DFT results

When N on O's site in β-Al2TiO5 (Cmcm) (site 4c at 0 0.24 0.25) is calculated with r²SCAN with HSE06 band edges, the zero-phonon line (ZPL) for electron capture at q = 0 is 3.41 eV, the lattice reorganization energy λ (e⁻ capture, initial q = 0) is 1.06 eV, the mean phonon energy of the q → q − 1 electron-capture transition with q = 0 is 75 meV, the Huang–Rhys factor S (lower bound, electron capture, q = 0) is 14.0 and the emission peak energy for radiative electron capture in charge state 0 is 2.35 eV.
When a Ga vacancy (V_Ga) in MgScGaO4 (Imma) is calculated with r²SCAN with HSE06 band edges, the zero-phonon line (ZPL) for electron capture at q = -2 is 2.15 eV, the lattice reorganization energy λ (e⁻ capture, initial q = -2) is 1.23 eV, the mean phonon energy of the q → q − 1 electron-capture transition with q = -2 is 66 meV, the Huang–Rhys factor S (lower bound, electron capture, q = -2) is 18.6, the classical electron capture barrier ΔEb (initial charge -2) is 0.18 eV and the emission peak energy for radiative electron capture in charge state -2 is 0.93 eV.
We ran r²SCAN with HSE06 band edges on a Ca-on-Li antisite defect (Ca_Li) in Li4Ca(BO3)2 (Pnnm) (Wyckoff position 4g (0.17, 0.45, 0)) and found that its E_ZPL (hole capture, initial charge 0) is 5.64 eV, its relaxation energy E_rel (hole capture, initial charge 0) is 1.72 eV, its mean phonon energy Eph for capture of a hole by the 0 charge state is 95 meV, its HR factor S, lower limit (h⁺ capture, charge state 0) is 18.2, its classical hole capture barrier (q = 0) is 2.23 eV and its luminescence peak if a centre of charge 0 captures a hole radiatively is 3.92 eV.
When Te on Cd's site in Cd3BeTe4 (P-43m) is calculated with r²SCAN+rVV10 with HSE06 band edges (remark: further charges may be stable), the E_ZPL (hole capture, initial charge -2) is 1.28 eV, the relaxation energy E_rel (hole capture, initial charge -2) is 0.32 eV, the mean phonon energy Eph for capture of a hole by the -2 charge state is 15 meV, the classical hole capture barrier (q = -2) is 0.73 eV, the luminescence peak if a centre of charge -2 captures a hole radiatively is 0.96 eV and the FWHM at 300 K of the luminescence from hole capture by a centre of charge -2 is 0.31 eV.
When S vacancy in InSb2S4Cl (C2/m) (site 4i at 0.04 0 0.22) is calculated with r²SCAN+rVV10 with HSE06 band edges (remark: further charges may be stable), the E_ZPL (hole capture, initial charge -2) is 1.20 eV, the relaxation energy E_rel (hole capture, initial charge -2) is 0.57 eV, the mean phonon energy Eph for capture of a hole by the -2 charge state is 15 meV, the HR factor S, lower limit (h⁺ capture, charge state -2) is 37.9, the classical hole capture barrier (q = -2) is 0.18 eV and the luminescence peak if a centre of charge -2 captures a hole radiatively is 0.63 eV.
When an O vacancy (Vac_O) in zircon-type yttrium orthovanadate is calculated with DD-RSH-CAM (remark: further charges may be stable), the zero-phonon line (ZPL) for electron capture at q = +2 is 3.88 eV, the mean phonon energy of the q → q − 1 electron-capture transition with q = +2 is 65 meV and the emission FWHM at 300 K for electron capture in charge state +2 is 0.86 eV.
When a Mg atom occupying an In lattice site (Mg_In) in InGaS3 (Cmc21) is calculated with r²SCAN+rVV10 with HSE06 band edges (remark: further charges may be stable), the zero-phonon line (ZPL) for electron capture at q = 0 is 2.16 eV, the lattice reorganization energy λ (e⁻ capture, initial q = 0) is 0.51 eV, the mean phonon energy of the q → q − 1 electron-capture transition with q = 0 is 28 meV, the Huang–Rhys factor S (lower bound, electron capture, q = 0) is 18.2, the classical electron capture barrier ΔEb (initial charge 0) is 1.34 eV and the emission peak energy for radiative electron capture in charge state 0 is 1.65 eV.
We ran HSE on interstitial O in LiTa3O8 (C2/c) and found that its zero-phonon line (ZPL) for electron capture at q = +1 is 3.10 eV, its lattice reorganization energy λ (e⁻ capture, initial q = +1) is 1.56 eV, its emission peak energy for radiative electron capture in charge state +1 is 1.54 eV and its emission FWHM at 300 K for electron capture in charge state +1 is 0.89 eV.
When Cr on Mg's site in BaMgAsF (P4/nmm) is calculated with r²SCAN with HSE06 band edges, the E_ZPL (hole capture, initial charge -1) is 1.31 eV, the relaxation energy E_rel (hole capture, initial charge -1) is 0.50 eV, the mean phonon energy Eph for capture of a hole by the -1 charge state is 22 meV and the luminescence peak if a centre of charge -1 captures a hole radiatively is 0.81 eV.
We ran r²SCAN with HSE06 band edges on a N atom occupying an O lattice site (N_O) in potassium metaphosphate (P21/c) (Wyck. 4e, frac. coords [0.16, 0.04, 0.14]) and found that its zero-phonon line (ZPL) for electron capture at q = 0 is 4.20 eV, its lattice reorganization energy λ (e⁻ capture, initial q = 0) is 1.32 eV, its mean phonon energy of the q → q − 1 electron-capture transition with q = 0 is 83 meV, its Huang–Rhys factor S (lower bound, electron capture, q = 0) is 16.0, its classical electron capture barrier ΔEb (initial charge 0) is 1.57 eV and its emission peak energy for radiative electron capture in charge state 0 is 2.88 eV.
We ran r²SCAN with HSE06 band edges on S vacancy in Ag2TeS3 (Cc) (site 4a at 0.26 0.46 0.68) (remark: further charges may be stable) and found that its zero-phonon line (ZPL) for electron capture at q = +2 is 1.62 eV, its lattice reorganization energy λ (e⁻ capture, initial q = +2) is 0.20 eV, its mean phonon energy of the q → q − 1 electron-capture transition with q = +2 is 33 meV, its classical electron capture barrier ΔEb (initial charge +2) is 2.49 eV, its emission peak energy for radiative electron capture in charge state +2 is 1.41 eV and its emission FWHM at 300 K for electron capture in charge state +2 is 0.26 eV.
When an I vacancy (V_I) in Ra2B5O9I (Pnn2) (2b site (0, 0.5, -0.13)) is calculated with r²SCAN with HSE06 band edges, the E_ZPL (hole capture, initial charge 0) is 3.55 eV, the relaxation energy E_rel (hole capture, initial charge 0) is 0.62 eV, the mean phonon energy Eph for capture of a hole by the 0 charge state is 56 meV, the classical hole capture barrier (q = 0) is 3.49 eV, the luminescence peak if a centre of charge 0 captures a hole radiatively is 2.93 eV and the FWHM at 300 K of the luminescence from hole capture by a centre of charge 0 is 0.49 eV.
We ran r²SCAN with HSE06 band edges on O vacancy in Sr8PtSi2O14 (C2) (site 4c at 0.04 0.5 0.76) (remark: further charges may be stable) and found that its zero-phonon line (ZPL) for electron capture at q = +1 is 2.94 eV, its lattice reorganization energy λ (e⁻ capture, initial q = +1) is 0.85 eV, its mean phonon energy of the q → q − 1 electron-capture transition with q = +1 is 64 meV, its Huang–Rhys factor S (lower bound, electron capture, q = +1) is 13.3, its classical electron capture barrier ΔEb (initial charge +1) is 1.28 eV and its emission peak energy for radiative electron capture in charge state +1 is 2.09 eV.
We ran r²SCAN with HSE06 band edges on an In atom occupying a Zn lattice site (In_Zn) in Cs3ZnH5 (I4/mcm) (remark: further charges may be stable) and found that its E_ZPL (hole capture, initial charge -1) is 2.64 eV, its relaxation energy E_rel (hole capture, initial charge -1) is 1.01 eV, its mean phonon energy Eph for capture of a hole by the -1 charge state is 93 meV, its classical hole capture barrier (q = -1) is 0.66 eV, its luminescence peak if a centre of charge -1 captures a hole radiatively is 1.63 eV and its FWHM at 300 K of the luminescence from hole capture by a centre of charge -1 is 0.74 eV.
We ran r²SCAN with HSE06 band edges on a Cl atom occupying an O lattice site (Cl_O) in gallium vanadate (Cmcm) (8f lattice site located at 0, 0.24, 0.03) (remark: further charges may be stable) and found that its E_ZPL (hole capture, initial charge 0) is 2.89 eV, its relaxation energy E_rel (hole capture, initial charge 0) is 0.93 eV, its mean phonon energy Eph for capture of a hole by the 0 charge state is 71 meV, its HR factor S, lower limit (h⁺ capture, charge state 0) is 13.1, its classical hole capture barrier (q = 0) is 1.04 eV and its luminescence peak if a centre of charge 0 captures a hole radiatively is 1.97 eV.
We ran r²SCAN with HSE06 band edges on a Cl atom occupying an O lattice site (Cl_O) in hexagonal lithium peroxide and found that its E_ZPL (hole capture, initial charge -1) is 2.25 eV, its relaxation energy E_rel (hole capture, initial charge -1) is 1.18 eV, its classical hole capture barrier (q = -1) is 0.24 eV and its luminescence peak if a centre of charge -1 captures a hole radiatively is 1.06 eV.
We ran r²SCAN with HSE06 band edges on a C atom occupying a Sn lattice site (C_Sn) in Nb2NiRuSn2 (I-42d) and found that its zero-phonon line (ZPL) for electron capture at q = +4 is 0.31 eV, its lattice reorganization energy λ (e⁻ capture, initial q = +4) is 0.18 eV, its mean phonon energy of the q → q − 1 electron-capture transition with q = +4 is 11 meV, its Huang–Rhys factor S (lower bound, electron capture, q = +4) is 16.4 and its classical electron capture barrier ΔEb (initial charge +4) is 0.02 eV.
We ran r²SCAN+rVV10 with HSE06 band edges on Se vacancy in SiSe2 (P21/c) (site 4e at 0.49 0.19 0.73) and found that its E_ZPL (hole capture, initial charge -1) is 2.65 eV, its relaxation energy E_rel (hole capture, initial charge -1) is 0.70 eV, its mean phonon energy Eph for capture of a hole by the -1 charge state is 28 meV, its classical hole capture barrier (q = -1) is 1.35 eV, its luminescence peak if a centre of charge -1 captures a hole radiatively is 1.94 eV and its FWHM at 300 K of the luminescence from hole capture by a centre of charge -1 is 0.47 eV.
When interstitial Na (Na_i) in hafnon (hafnium orthosilicate) is calculated with r²SCAN with HSE06 band edges, the E_ZPL (hole capture, initial charge 0) is 6.32 eV, the relaxation energy E_rel (hole capture, initial charge 0) is 0.52 eV, the mean phonon energy Eph for capture of a hole by the 0 charge state is 95 meV, the HR factor S, lower limit (h⁺ capture, charge state 0) is 5.5, the classical hole capture barrier (q = 0) is 16.03 eV and the luminescence peak if a centre of charge 0 captures a hole radiatively is 5.80 eV.
We ran r²SCAN with HSE06 band edges on a Si vacancy (V_Si) in Ca4SiN4 (P21/c) and found that its E_ZPL (hole capture, initial charge +1) is 1.28 eV, its relaxation energy E_rel (hole capture, initial charge +1) is 0.55 eV, its mean phonon energy Eph for capture of a hole by the +1 charge state is 52 meV and its luminescence peak if a centre of charge +1 captures a hole radiatively is 0.73 eV.
We ran r²SCAN with HSE06 band edges on an O vacancy (V_O) in CaNb2O4 (Pbcm) (Wyckoff 4d, x = 0.49, y = 0.64, z = 0.25) and found that its E_ZPL (hole capture, initial charge -1) is 1.41 eV, its relaxation energy E_rel (hole capture, initial charge -1) is 0.28 eV, its mean phonon energy Eph for capture of a hole by the -1 charge state is 54 meV, its HR factor S, lower limit (h⁺ capture, charge state -1) is 5.2, its classical hole capture barrier (q = -1) is 1.16 eV and its luminescence peak if a centre of charge -1 captures a hole radiatively is 1.13 eV.
When P on C's site in LiB13C2 (Imma) is calculated with r²SCAN with HSE06 band edges, the zero-phonon line (ZPL) for electron capture at q = 0 is 1.70 eV, the lattice reorganization energy λ (e⁻ capture, initial q = 0) is 0.53 eV, the mean phonon energy of the q → q − 1 electron-capture transition with q = 0 is 75 meV, the Huang–Rhys factor S (lower bound, electron capture, q = 0) is 7.0, the classical electron capture barrier ΔEb (initial charge 0) is 0.66 eV and the emission peak energy for radiative electron capture in charge state 0 is 1.18 eV.
We ran r²SCAN+rVV10 with HSE06 band edges on interstitial Bi in bismuthinite (Bi2S3) (Pnma) and found that its E_ZPL (hole capture, initial charge +1) is 1.08 eV, its relaxation energy E_rel (hole capture, initial charge +1) is 0.27 eV, its mean phonon energy Eph for capture of a hole by the +1 charge state is 21 meV, its HR factor S, lower limit (h⁺ capture, charge state +1) is 12.9, its classical hole capture barrier (q = +1) is 0.61 eV and its luminescence peak if a centre of charge +1 captures a hole radiatively is 0.81 eV.
When a Li atom occupying a Mg lattice site (Li_Mg) in magnesium silicon phosphide (Pna21) is calculated with r²SCAN with HSE06 band edges (remark: further charges may be stable), the zero-phonon line (ZPL) for electron capture at q = 0 is 2.23 eV, the lattice reorganization energy λ (e⁻ capture, initial q = 0) is 0.31 eV, the mean phonon energy of the q → q − 1 electron-capture transition with q = 0 is 39 meV, the Huang–Rhys factor S (lower bound, electron capture, q = 0) is 7.9, the classical electron capture barrier ΔEb (initial charge 0) is 3.01 eV and the emission peak energy for radiative electron capture in charge state 0 is 1.92 eV.